Task: estimate the r²SCAN result for triclinic potassium gadolinium double molybdate.
Answer: vibrational free energy (50 K) 67 meV/atom, vibrational free energy (100 K) 64 meV/atom, vibrational free energy (200 K) 52 meV/atom, vibrational free energy (298 K) 33 meV/atom, vibrational free energy (600 K) -64 meV/atom and vibrational free energy (1000 K) -246 meV/atom

Task: estimate the r²SCAN+U result for Co3TeO8 (space group P63mc, #186).
Answer: vibrational free energy (50 K) 83 meV/atom, vibrational free energy (100 K) 83 meV/atom, vibrational free energy (200 K) 78 meV/atom, vibrational free energy (298 K) 67 meV/atom, vibrational free energy (600 K) 3 meV/atom and vibrational free energy (1000 K) -137 meV/atom

Q: What does r²SCAN give for yttrium monoaluminate (YAlO3) (space group R-3c, #167)?
A: The vibrational free energy (50 K) is 74 meV/atom, the vibrational free energy (100 K) is 73 meV/atom, the vibrational free energy (200 K) is 66 meV/atom, the vibrational free energy (298 K) is 52 meV/atom, the vibrational free energy (600 K) is -26 meV/atom and the vibrational free energy (1000 K) is -182 meV/atom.

Task: estimate the r²SCAN result for Ba2LaTaO6 (space group R-3, #148).
Answer: vibrational free energy (50 K) 48 meV/atom, vibrational free energy (100 K) 44 meV/atom, vibrational free energy (200 K) 28 meV/atom, vibrational free energy (298 K) 2 meV/atom, vibrational free energy (600 K) -115 meV/atom and vibrational free energy (1000 K) -328 meV/atom

Task: estimate the r²SCAN result for K4Na2TeO6 (space group P21/c, #14).
Answer: vibrational free energy (50 K) 51 meV/atom, vibrational free energy (100 K) 48 meV/atom, vibrational free energy (200 K) 35 meV/atom, vibrational free energy (298 K) 13 meV/atom, vibrational free energy (600 K) -94 meV/atom and vibrational free energy (1000 K) -292 meV/atom

Task: estimate the r²SCAN+U result for SrMn(SeO4)2 (space group R-3, #148).
Answer: vibrational free energy (50 K) 69 meV/atom, vibrational free energy (100 K) 66 meV/atom, vibrational free energy (200 K) 54 meV/atom, vibrational free energy (298 K) 34 meV/atom, vibrational free energy (600 K) -63 meV/atom and vibrational free energy (1000 K) -246 meV/atom

Q: What does r²SCAN give for SrZn2WN4 (space group I-42m, #121)?
A: The vibrational free energy (50 K) is 62 meV/atom, the vibrational free energy (100 K) is 60 meV/atom, the vibrational free energy (200 K) is 48 meV/atom, the vibrational free energy (298 K) is 28 meV/atom, the vibrational free energy (600 K) is -69 meV/atom and the vibrational free energy (1000 K) is -254 meV/atom.

Task: estimate the r²SCAN result for AlIrF6 (space group R-3, #148).
Answer: vibrational free energy (50 K) 66 meV/atom, vibrational free energy (100 K) 64 meV/atom, vibrational free energy (200 K) 56 meV/atom, vibrational free energy (298 K) 40 meV/atom, vibrational free energy (600 K) -45 meV/atom and vibrational free energy (1000 K) -214 meV/atom

Task: estimate the r²SCAN+U result for Bi2CoRuO8 (space group Cmmm, #65).
Answer: vibrational free energy (50 K) 60 meV/atom, vibrational free energy (100 K) 59 meV/atom, vibrational free energy (200 K) 49 meV/atom, vibrational free energy (298 K) 31 meV/atom, vibrational free energy (600 K) -60 meV/atom and vibrational free energy (1000 K) -238 meV/atom

Task: estimate the r²SCAN result for CaCd2 (space group Imma, #74).
Answer: vibrational free energy (50 K) 18 meV/atom, vibrational free energy (100 K) 10 meV/atom, vibrational free energy (200 K) -19 meV/atom, vibrational free energy (298 K) -61 meV/atom, vibrational free energy (600 K) -232 meV/atom and vibrational free energy (1000 K) -520 meV/atom

Task: estimate the r²SCAN+rVV10 result for indium monoiodide (InI) (space group Cmcm, #63).
Answer: vibrational free energy (50 K) 7 meV/atom, vibrational free energy (100 K) -7 meV/atom, vibrational free energy (200 K) -50 meV/atom, vibrational free energy (298 K) -106 meV/atom, vibrational free energy (600 K) -322 meV/atom and vibrational free energy (1000 K) -669 meV/atom

Task: estimate the r²SCAN result for BaGd2O4 (space group Pnma).
Answer: vibrational free energy (50 K) 46 meV/atom, vibrational free energy (100 K) 43 meV/atom, vibrational free energy (200 K) 30 meV/atom, vibrational free energy (298 K) 6 meV/atom, vibrational free energy (600 K) -105 meV/atom and vibrational free energy (1000 K) -310 meV/atom